DFT results

BiScO4 [P21212], (001) surface / r²SCAN / surface energy 1.11 J/m2
EuNi2As2 [I4/mmm] / r²SCAN / mean imaginary dielectric constant ε₂ due to interband transitions at wavelengths of 800 to 2500 nm 31
triclinic Pb<sub>6</sub>B<sub>10</sub>O<sub>21</sub> [P-1, #2], oxygen-site nitrogen, Wyckoff 2i, at 0.26 0.68 0.89 in direct coordinates / r2SCAN with HSE06 band edges (remark: further charges may be stable) / E(0/-) - E<sub>VBM</sub> 1.77 eV / E<sub>CBM</sub> - E(0/-) 2.59 eV
cubic Cu3F12Li4Rb [Im-3] / r²SCAN / per-atom electron population of the occupied Rb(4p) states 5.9 / Rb 4p-band center vs. E<sub>F</sub> (occupied states) -7.78 eV / per-atom electron population of the occupied Cu(3d) states 8.9 / Cu 3d-band center vs. E<sub>F</sub> (occupied states) -2.01 eV / per-atom electron population of the occupied F(2p) states 5.7 / F 2p-band center vs. E<sub>F</sub> (occupied states) -3.32 eV
monoclinic K<sub>3</sub>PrTm<sub>2</sub>Se<sub>6</sub> [C2/m, #12] / HSE06 (remark: 4f levels left out) / calculated smallest valence-to-conduction band separation at the same k-point 3.22 eV
cubic Sc<sub>2</sub>PdCu [Fm-3m, #225] / PBEsol / density of states within about 0.4 eV of the Fermi energy 0.750 states/eV per atom
tetragonal LiBSiS<sub>4</sub> [I-4, #82] / HLE16 / electron effective mass 0.84 m₀
orthorhombic WNi [Pmma, #51] / vdW-DF2 / lowest optical phonon frequency at Γ (imaginary shown as negative) 49.85 cm-1
TaCuGa [Amm2] / r²SCAN / bare intraband plasma frequency ħω_p 2.58 eV / minimum unscreened plasma energy over polarizations 2.06 eV / lowest plasmon energy ħω_pl 17.87 eV / plasmonic figure of merit −ε′/ε″ at 633 nm 0.14 / total solar absorptance of an opaque surface 42 % / visible light transmission (VLT) through a 10 nm film 25 %
orthorhombic TiAuGa<sub>2</sub> [Cmcm, #63] / r²SCAN / interband imaginary permittivity ε″ at 0.5 eV 50 / interband imaginary permittivity ε″ at 0.75 eV 43 / interband imaginary permittivity ε″ at 1 eV 38 / interband imaginary permittivity ε″ at 1.25 eV 37 / interband imaginary permittivity ε″ at 1.5 eV 30 / interband imaginary permittivity ε″ at 2 eV 27
trigonal CuScSe<sub>2</sub> [P3m1, #156] / r²SCAN / average volume per atom 20.9 Å^3/atom
B2 IrAl, under 4 GPa / r²SCAN (remark: without LO-TO splitting) / highest optical phonon frequency at Γ 307 cm-1
orthorhombic Mg<sub>2</sub>GaSbN<sub>4</sub> [Pmn2<sub>1</sub>, #31], temperature: 300 K / r²SCAN / phonon frequency below which 50% of the heat is carried 75 cm-1 / phonon frequency below which 90% of the heat is carried 192 cm-1
La3IrGa3Ge2 [P-62m] / r²SCAN (remark: metallic, and in good metals electrons carry most of the heat) / bulk-to-shear modulus ratio 1.92 / longitudinal wave speed c<sub>L</sub> 4.10 km s⁻¹ / transverse elastic wave velocity v<sub>t</sub> 2.27 km s⁻¹ / Debye velocity 2.53 km s⁻¹ / Debye temperature θ<sub>D</sub> 267 K / κ<sub>min</sub> 0.60 W m-1 K-1
VRh3Ga2 [P4/mmm] / r²SCAN / logarithmic derivative of the magnetic moment with respect to volume 3.47 / inverse volume compressibility 216 GPa
MgGa6Sn [Amm2] / r²SCAN / minimum Ga–Ga interatomic distance 2.70 Å / Mg–Ga nearest-neighbor distance 2.88 Å / Ga–Sn nearest-neighbor distance 2.90 Å